Simulation summary

According to PBE, hexagonal Zr2Ni12GaSn11 (P-6m2, hexagonal) has a cell volume V of 424.8 Å³ and a number of formula units Z of 1.

According to PBEsol, hexagonal YNiP (P63/mmc, hexagonal) has a cell volume V of 98.35 Å³ and a number of atoms in the cell of 6.

According to PBEsol, orthorhombic InSb (indium monoantimonide) (Cmcm, orthorhombic) has a cell volume V of 647.1 Å³, a number of formula units Z of 12 and a volume per atom of 26.96 Å³.

According to r²SCAN, monoclinic Mg3CdHf4Pd6 (Pm, monoclinic) has a cell volume V of 262.3 Å³, a number of formula units Z of 1 and a volume per atom of 18.73 Å³.

According to MACE-MPA-0 (machine-learned potential), triclinic ZrWO5 (P1, triclinic) has a cell volume V of 314.8 Å³, a number of atoms in the cell of 21 and a volume per atom of 14.99 Å³.

At the SevenNet-0 (machine-learned potential) level, hexagonal Sc2Pb (P63/mmc, hexagonal) shows a cell volume V (6 atoms) of 143.5 Å³ and a volume per atom of 23.91 Å³.

According to r²SCAN, trigonal GdY2As3 (P-3m1, trigonal) has a cell volume V of 149.8 Å³ and a number of atoms in the cell of 6.

At the PET-OMat-S (machine-learned potential) level, tetragonal Zr3GeO8 (I-42m, tetragonal) shows a cell volume V (Z = 2) of 269.8 Å³ and a volume per atom of 11.24 Å³.

At the r2SCAN-L level, A15 Zr3Au shows a cell volume V of 168.6 Å³ and a number of atoms in the cell of 8.

According to r²SCAN, tetragonal RaIr4B4 (P42/n, tetragonal) has a cell volume V of 247.1 Å³ and a number of formula units Z of 2.

According to PET-OMat-S (machine-learned potential), monoclinic Ni3Ag3Bi2 (Pm, monoclinic) has a cell volume V (8 atoms) of 144.9 Å³ and a volume per atom of 18.11 Å³.

At the HSEsol level, orthorhombic LuGeBi (Cmcm, orthorhombic) shows a cell volume V (12 atoms) of 285.3 Å³.